Calculated properties

crystal & space group & functional & remark & result \\
\hline
KNaRh2O4 & P2/m & DFT-r2SCAN & - & unit-cell volume (8 atoms) 94.56 Å³ \\
MnCoOS & Cm & MACE-MPA-0 (machine-learned potential) & doubtful: it relaxed to a cell whose proportions differ from the given one's by over 8% & unit-cell volume (Z = 2) 122.5 Å³ \\
Ga2SeTe2 & Cc & vdW-DF-cx & - & unit-cell volume 597.9 Å³; number of formula units Z 4 \\
half-Heusler TiPtSn & - & RPBE & - & unit-cell volume 246.7 Å³; number of atoms in the cell 12 \\
Au6MgAl & Fm-3m & EAM (force field) & - & unit-cell volume (Z = 4) 552.1 Å³ \\
NiGe2O5 & P-1 & r²SCAN+U & - & unit-cell volume 334.4 Å³; number of formula units Z 4; volume per atom 10.45 Å³ \\
Mg2Sc2Pt3 & R-3m & SCAN+rVV10 & - & unit-cell volume (hexagonal axes, Z = 3) 378.9 Å³ \\
hexagonal yttrium disilicide & - & DFT-PBE & - & unit-cell volume (3 atoms) 57.61 Å³ \\
Al4N3P & Cm & DFT-PBEsol & - & unit-cell volume 201.7 Å³; number of atoms in the cell 16; volume per atom 12.60 Å³ \\
L12 FeCu3 & - & DFT-r2SCAN & not the ground state & unit-cell volume 47.33 Å³; number of atoms in the cell 4; volume per atom 11.83 Å³ \\
TiBeP & P63/mmc & DFT-r2SCAN & - & unit-cell volume 143.5 Å³; number of formula units Z 4 \\
alpha-GaAsO4 & P3121 & DFT-PBE & - & unit-cell volume (18 atoms) 262.8 Å³; volume per atom 14.60 Å³ \\
NaCuZnS2 & P3m1 & DFT-r2SCAN & - & unit-cell volume 90.70 Å³; number of atoms in the cell 5 \\
ThSb2 & P4/nmm & r²SCAN+rVV10 & - & unit-cell volume (6 atoms) 176.7 Å³ \\
LaTiAu2Ga & I-4m2 & MS-PBEl & - & unit-cell volume 211.6 Å³; number of formula units Z 2; volume per atom 21.16 Å³ \\
CdSn4Te5 & I4/mmm & PET-OMat-S (machine-learned potential) & - & unit-cell volume 641.5 Å³; number of formula units Z 2 \\
Ca2Al3Si & R-3m & DFT-r2SCAN & - & unit-cell volume (hexagonal axes, 18 atoms) 363.1 Å³ \\
ZnSc2PbO6 & P-6m2 & DFT-r2SCAN & - & unit-cell volume (10 atoms) 125.8 Å³; volume per atom 12.58 Å³ \\
HfZrMo2Si2 & Cm & HSE03 & - & unit-cell volume 196.8 Å³; number of atoms in the cell 12 \\
RbCdPO4 & I-4 & DFT-r2SCAN & - & unit-cell volume (Z = 2) 266.2 Å³ \\
NbTaWMo & Pmmm & HSEsol & - & unit-cell volume (4 atoms) 65.08 Å³ \\
SrPd3Zn2 & P-3m1 & DFT-r2SCAN & - & unit-cell volume 113.1 Å³; number of formula units Z 1 \\
(N2Se2S)(CF3SO3) & P21/c & HSE06+D3 & - & unit-cell volume 804.4 Å³; number of formula units Z 4 \\
NiAs-type BaO & P63/mmc & DFT-HSE06 & - & unit-cell volume (Z = 2) 81.63 Å³ \\